Computed values

NbV3O10 (P-4m2), electrons by HSE06+SOC -> highest power factor over relaxation time (300 K) 14 ×10¹⁰ W/(m K² s), highest power factor over relaxation time (600 K) 26 ×10¹⁰ W/(m K² s), highest power factor over relaxation time (900 K) 35 ×10¹⁰ W/(m K² s)
InF$_{2}$ (C2/c, monoclinic), electrons as charge carriers by r2SCAN+SOC -> highest power factor over relaxation time (300 K) 3.1 ×10¹⁰ W/(m K² s), highest power factor over relaxation time (600 K) 8.5 ×10¹⁰ W/(m K² s), highest power factor over relaxation time (900 K) 15 ×10¹⁰ W/(m K² s)
Sc3GaC (Pm-3m), electrons by r2SCAN+SOC (remark: The undoped crystal's own electrons and holes change the coefficient by 10 μV/K or more up to 10²⁰ per cm³ at 300 K, up to 10²⁰ at 600 K and up to 10²¹ at 900 K, and the second set's often at heavier doping and lower temperature too. Those values hang on the overlap, and on giving electrons and holes the same relaxation time. r2SCAN can close a real gap. HSE06 gives these bands no gap) -> highest power factor over relaxation time (300 K) 5.5 ×10¹⁰ W/(m K² s), highest power factor over relaxation time (600 K) 18 ×10¹⁰ W/(m K² s), highest power factor over relaxation time (900 K) 27 ×10¹⁰ W/(m K² s)
Ga$_{3}$PTe$_{3}$ (Cm, monoclinic), electrons as charge carriers by HSE06+SOC -> highest power factor over relaxation time (300 K) 7.4 ×10¹⁰ W/(m K² s), highest power factor over relaxation time (600 K) 25 ×10¹⁰ W/(m K² s), highest power factor over relaxation time (900 K) 47 ×10¹⁰ W/(m K² s)
ScIn(BO3)2 (R-3), electrons by r2SCAN+SOC -> highest power factor over relaxation time (with a coefficient of at least 100 microvolt per K, 300 K) 14 ×10¹⁰ W/(m K² s)
BaZnO2 (Cmcm), electrons by r2SCAN+SOC -> highest power factor over relaxation time (300 K) 2.5 ×10¹⁰ W/(m K² s), highest power factor over relaxation time (600 K) 7.0 ×10¹⁰ W/(m K² s), highest power factor over relaxation time (900 K) 16 ×10¹⁰ W/(m K² s)
Ca3BiAs (Pmmn), electrons by r2SCAN+SOC (remark: The undoped crystal's own electrons and holes change the coefficient by 10 μV/K or more up to 10¹⁹ per cm³ at 900 K, and the second set's often at heavier doping and lower temperature too. Those values hang on the gap, and on giving electrons and holes the same relaxation time. r2SCAN usually makes a gap too narrow. HSE06 gives these bands a gap of 0.90 eV) -> highest power factor over relaxation time (300 K) 17 ×10¹⁰ W/(m K² s), highest power factor over relaxation time (600 K) 38 ×10¹⁰ W/(m K² s), highest power factor over relaxation time (900 K) 54 ×10¹⁰ W/(m K² s)
α-RhBi$_{2}$, electrons as charge carriers by r2SCAN+SOC (remark: The undoped crystal's own electrons and holes change the coefficient by 10 μV/K or more up to 10²⁰ per cm³ at 300 K, up to 10²⁰ at 600 K and up to 10²¹ at 900 K, and the second set's often at heavier doping and lower temperature too. Those values, of which some even have their sign reversed, hang on the overlap, and on giving electrons and holes the same relaxation time. HSE06 gives these bands no gap) -> highest power factor over relaxation time (300 K) 14 ×10¹⁰ W/(m K² s), highest power factor over relaxation time (600 K) 36 ×10¹⁰ W/(m K² s), highest power factor over relaxation time (900 K) 41 ×10¹⁰ W/(m K² s)
Zr$_{2}$Ni$_{2}$AlSb (I-42d, tetragonal), p-type conduction by HSE06+SOC -> highest power factor over relaxation time (300 K) 29 ×10¹⁰ W/(m K² s), highest power factor over relaxation time (600 K) 48 ×10¹⁰ W/(m K² s), highest power factor over relaxation time (900 K) 54 ×10¹⁰ W/(m K² s)
HgZn2Te3 (Cc), electrons by r2SCAN+SOC -> highest power factor over relaxation time (with a coefficient of at least 100 microvolt per K, 600 K) 2.7 ×10¹⁰ W/(m K² s)
Cd2P3I (C2/c), electrons by r2SCAN+SOC -> highest power factor over relaxation time (300 K) 7.0 ×10¹⁰ W/(m K² s), highest power factor over relaxation time (600 K) 22 ×10¹⁰ W/(m K² s), highest power factor over relaxation time (900 K) 41 ×10¹⁰ W/(m K² s)
Ba2Zn2P2O (C2/m), holes by r2SCAN+SOC (remark: The undoped crystal's own electrons and holes change the coefficient by 10 μV/K or more up to 10¹⁸ per cm³ at 900 K, and the second set's often at heavier doping and lower temperature too. Those values hang on the gap, and on giving electrons and holes the same relaxation time. r2SCAN usually makes a gap too narrow. HSE06 gives these bands a gap of 1.61 eV) -> highest power factor over relaxation time (300 K) 21 ×10¹⁰ W/(m K² s), highest power factor over relaxation time (600 K) 43 ×10¹⁰ W/(m K² s), highest power factor over relaxation time (900 K) 60 ×10¹⁰ W/(m K² s)
Sr$_{2}$Sc$_{2}$O$_{5}$ (C2/m, monoclinic), p-type conduction by HSE06+SOC -> highest power factor over relaxation time (300 K) 15 ×10¹⁰ W/(m K² s), highest power factor over relaxation time (600 K) 30 ×10¹⁰ W/(m K² s), highest power factor over relaxation time (900 K) 37 ×10¹⁰ W/(m K² s)
CsAgBr$_{2}$ (Cmcm, orthorhombic), electrons as charge carriers by r2SCAN+SOC -> highest power factor over relaxation time (300 K) 2.4 ×10¹⁰ W/(m K² s), highest power factor over relaxation time (600 K) 6.4 ×10¹⁰ W/(m K² s), highest power factor over relaxation time (900 K) 11 ×10¹⁰ W/(m K² s)
BaGaAlS$_{4}$ (P4/nbm, tetragonal), electrons as charge carriers by HSE06+SOC -> highest power factor over relaxation time (with a coefficient of at least 100 microvolt per K, 600 K) 7.6 ×10¹⁰ W/(m K² s), highest power factor over relaxation time (with a coefficient of at least 100 microvolt per K, 900 K) 16 ×10¹⁰ W/(m K² s)
BiWSbO6 (C2), holes by r2SCAN+SOC -> highest power factor over relaxation time (300 K) 9.3 ×10¹⁰ W/(m K² s), highest power factor over relaxation time (600 K) 14 ×10¹⁰ W/(m K² s), highest power factor over relaxation time (900 K) 17 ×10¹⁰ W/(m K² s)
LiSrBi (Pnma, orthorhombic), electrons as charge carriers by r2SCAN+SOC (remark: The undoped crystal's own electrons and holes change the coefficient by 10 μV/K or more up to 10¹⁸ per cm³ at 600 K and up to 10¹⁹ at 900 K, and the second set's often at heavier doping and lower temperature too. Those values hang on the gap, and on giving electrons and holes the same relaxation time. r2SCAN usually makes a gap too narrow) -> highest power factor over relaxation time (300 K) 11 ×10¹⁰ W/(m K² s), highest power factor over relaxation time (600 K) 32 ×10¹⁰ W/(m K² s), highest power factor over relaxation time (900 K) 52 ×10¹⁰ W/(m K² s)
BaCuScSe3 (Cmcm), holes by r2SCAN+SOC (remark: The undoped crystal's own electrons and holes change the coefficient by 10 μV/K or more up to 10¹⁸ per cm³ at 900 K, and the second set's often at heavier doping and lower temperature too. Those values hang on the gap, and on giving electrons and holes the same relaxation time. r2SCAN usually makes a gap too narrow. HSE06 gives these bands a gap of 1.37 eV) -> highest power factor over relaxation time (300 K) 5.0 ×10¹⁰ W/(m K² s), highest power factor over relaxation time (600 K) 15 ×10¹⁰ W/(m K² s), highest power factor over relaxation time (900 K) 25 ×10¹⁰ W/(m K² s)
CuAu-ordered Ga2AsP (P-4m2), electrons by r2SCAN+SOC -> highest power factor over relaxation time (300 K) 20 ×10¹⁰ W/(m K² s), highest power factor over relaxation time (600 K) 69 ×10¹⁰ W/(m K² s), highest power factor over relaxation time (900 K) 140 ×10¹⁰ W/(m K² s)
SiAsSe$_{3}$ (R-3, rhombohedral), electrons as charge carriers by r2SCAN+SOC -> highest power factor over relaxation time (300 K) 18 ×10¹⁰ W/(m K² s), highest power factor over relaxation time (600 K) 40 ×10¹⁰ W/(m K² s), highest power factor over relaxation time (900 K) 54 ×10¹⁰ W/(m K² s)
Ca2AlNbO6 (P21/c), electrons by r2SCAN+SOC -> highest power factor over relaxation time (300 K) 17 ×10¹⁰ W/(m K² s), highest power factor over relaxation time (600 K) 35 ×10¹⁰ W/(m K² s), highest power factor over relaxation time (900 K) 40 ×10¹⁰ W/(m K² s)
tantalum nickel sulfide (Cmcm, orthorhombic), p-type conduction by r2SCAN+SOC (remark: The undoped crystal's own electrons and holes change the coefficient by 10 μV/K or more up to 10²⁰ per cm³ at 300 K, up to 10²⁰ at 600 K and up to 10²¹ at 900 K, and the second set's often at heavier doping and lower temperature too. Those values, of which some even have their sign reversed, hang on the gap, and on giving electrons and holes the same relaxation time. r2SCAN usually makes a gap too narrow. HSE06 gives these bands a gap of 0.46 eV) -> highest power factor over relaxation time (300 K) 5.7 ×10¹⁰ W/(m K² s), highest power factor over relaxation time (600 K) 4.5 ×10¹⁰ W/(m K² s)
Rb$_{2}$CuCl$_{3}$ (Pnma, orthorhombic), electrons as charge carriers by r2SCAN+SOC -> highest power factor over relaxation time (300 K) 2.7 ×10¹⁰ W/(m K² s), highest power factor over relaxation time (600 K) 8.2 ×10¹⁰ W/(m K² s), highest power factor over relaxation time (900 K) 14 ×10¹⁰ W/(m K² s)
ThTa$_{2}$O$_{7}$ (C2/m, monoclinic), p-type conduction by r2SCAN+SOC -> highest power factor over relaxation time (300 K) 12 ×10¹⁰ W/(m K² s), highest power factor over relaxation time (600 K) 17 ×10¹⁰ W/(m K² s), highest power factor over relaxation time (900 K) 18 ×10¹⁰ W/(m K² s)
CaSn$_{4}$Te$_{5}$ (I4/mmm, tetragonal), electrons as charge carriers by HSE06+SOC -> highest power factor over relaxation time (300 K) 13 ×10¹⁰ W/(m K² s), highest power factor over relaxation time (600 K) 53 ×10¹⁰ W/(m K² s), highest power factor over relaxation time (900 K) 120 ×10¹⁰ W/(m K² s)
SrTiTeO$_{6}$ (P312, trigonal), electrons as charge carriers by HSE06+SOC -> highest power factor over relaxation time (300 K) 4.7 ×10¹⁰ W/(m K² s), highest power factor over relaxation time (600 K) 13 ×10¹⁰ W/(m K² s), highest power factor over relaxation time (900 K) 20 ×10¹⁰ W/(m K² s)
BeGeAsP (Cc, monoclinic), p-type conduction by HSE06+SOC -> highest power factor over relaxation time (with a coefficient of at least 100 microvolt per K, 300 K) 7.3 ×10¹⁰ W/(m K² s), highest power factor over relaxation time (with a coefficient of at least 100 microvolt per K, 600 K) 31 ×10¹⁰ W/(m K² s)
cubic nickel diphosphide, p-type conduction by HSE06+SOC -> highest power factor over relaxation time (with a coefficient of at least 100 microvolt per K, 300 K) 22 ×10¹⁰ W/(m K² s), highest power factor over relaxation time (with a coefficient of at least 100 microvolt per K, 600 K) 85 ×10¹⁰ W/(m K² s)
BiCuW$_{2}$O$_{8}$ (P-1, triclinic), p-type conduction by HSE06+SOC -> highest power factor over relaxation time (300 K) 9.4 ×10¹⁰ W/(m K² s), highest power factor over relaxation time (600 K) 13 ×10¹⁰ W/(m K² s), highest power factor over relaxation time (900 K) 12 ×10¹⁰ W/(m K² s)
Zn$_{2}$Sn$_{2}$Sb$_{3}$P (C2, monoclinic), electrons as charge carriers by HSE06+SOC -> highest power factor over relaxation time (300 K) 10 ×10¹⁰ W/(m K² s), highest power factor over relaxation time (600 K) 35 ×10¹⁰ W/(m K² s), highest power factor over relaxation time (900 K) 64 ×10¹⁰ W/(m K² s)
MgGaAlTe$_{3}$Se (P1, triclinic), p-type conduction by HSE06+SOC -> highest power factor over relaxation time (with a coefficient of at least 100 microvolt per K, 300 K) 9.2 ×10¹⁰ W/(m K² s)
HgZnS$_{2}$ (P-4m2, tetragonal), p-type conduction by r2SCAN+SOC (remark: The undoped crystal's own electrons and holes change the coefficient by 10 μV/K or more up to 10¹⁸ per cm³ at 900 K, and the second set's often at heavier doping and lower temperature too. Those values hang on the gap, and on giving electrons and holes the same relaxation time. r2SCAN usually makes a gap too narrow. HSE06 gives these bands a gap of 1.54 eV) -> highest power factor over relaxation time (with a coefficient of at least 100 microvolt per K, 300 K) 8.4 ×10¹⁰ W/(m K² s)